First-principles data

Within hybrid DFT (HSE06), Sr2RhAl [R3m, No. 160] is found to have a volume of the conventional unit cell (hexagonal axes) of 397.5 Å³ and a number of formula units Z of 3.

Within DFT (r2SCAN), rock-salt PbSe [Fm-3m] is found to have a volume of the unit cell (8 atoms) of 236.2 Å³ and a volume per atom of 29.53 Å³.

Within r2SCAN+rVV10, SnTaTe2 [P6_3/mmc, No. 194] is found to have a unit cell volume of 223.8 Å³ and a number of atoms in the cell of 8.

Within r2SCAN+U, Na2ZnFe(PO4)2 [P2_1/c, No. 14] is found to have a conventional cell volume (28 atoms) of 306.3 Å³.

Within DFT (r2SCAN), Ir3Si4 [R-3m, No. 166] is found to have a unit-cell volume (hexagonal axes, 21 atoms) of 320.9 Å³ and a volume per atom of 15.28 Å³.

Y2Pt2Ga2Sn [P1, No. 1] was studied in DFT (r2SCAN), where its unit cell volume (Z = 2) equals 281.1 Å³.

CdAs2O6 (cadmium metaarsenate) [P-31m, No. 162] was studied in DFT (PBEsol), where its unit cell volume equals 100.8 Å³ and its number of atoms in the cell equals 9.

Within PET-OMat-S (machine-learned potential), TlTaS3 [Pnma] is found to have a cell volume of 492.4 Å³ and a number of atoms in the cell of 20.

Within DFT (r2SCAN), Pt3GeBi5 [P31m, No. 157] is found to have a volume of the unit cell (Z = 1) of 228.9 Å³.

TiVSi [P4/nmm] was studied in mBEEF, where its conventional cell volume equals 85.64 Å³ and its number of formula units Z equals 2.

FeCo2Pt [C2/m, No. 12] was studied in DFT (PBEsol), where its cell volume V equals 97.95 Å³, its number of atoms in the cell equals 8 and its volume per atom equals 12.24 Å³.

Within DFT (PBE), Cu3Co4O12 [Im-3, No. 204] is found to have a unit cell volume of 359.1 Å³, a number of formula units Z of 2 and a volume per atom of 9.450 Å³.

Within r2SCAN+rVV10, TiRu2RhAl2 [Cmmm] is found to have a conventional cell volume (Z = 2) of 162.6 Å³.

LaRh2B2N [I4/mmm, No. 139] was studied in MACE-MPA-0 (machine-learned potential), where its volume of the conventional unit cell equals 150.0 Å³ and its number of formula units Z equals 2.

Within hybrid DFT (HSE06), In6GaP3As4 [R3m, No. 160] is found to have a volume of the unit cell (hexagonal axes, 42 atoms) of 1112 Å³.

Within PET-OMAD-S (machine-learned potential), Ni2InSb [Pmn2_1, No. 31] is found to have a volume of the conventional unit cell of 129.0 Å³, a number of atoms in the cell of 8 and a volume per atom of 16.12 Å³.

TlPdF3 [Pm-3m] was studied in hybrid DFT (HSE06), where its cell volume V (5 atoms) equals 79.32 Å³ and its volume per atom equals 15.86 Å³.

CsCu4P3 [R-3m, No. 166] was studied in r2SCAN+D3(BJ)-ATM, where its cell volume (hexagonal axes, Z = 3) equals 437.9 Å³.

Hg3NbF6 [P-31m] was studied in r2SCAN+rVV10, where its cell volume V (10 atoms) equals 163.7 Å³.

Cs2Pu3O8(TeO3)2 [P-1, No. 2] was studied in DFT (r2SCAN), where its cell volume V equals 405.5 Å³ and its number of formula units Z equals 1.

Within DFT (PBE), NiIr2Si6 [Immm, No. 71] is found to have a conventional cell volume of 270.0 Å³ and a number of formula units Z of 2.

W4VB6 [Cmmm, No. 65] was studied in DFT (r2SCAN), where its cell volume (Z = 2) equals 213.4 Å³ and its volume per atom equals 9.699 Å³.

Within DFT (r2SCAN), Co2CrGa [P4/mmm, No. 123] is found to have a unit cell volume (Z = 1) of 46.00 Å³ and a volume per atom of 11.50 Å³.

Within DFT (r2SCAN), WPd2 [I4/mmm] is found to have a unit-cell volume (Z = 2) of 90.66 Å³ and a volume per atom of 15.11 Å³.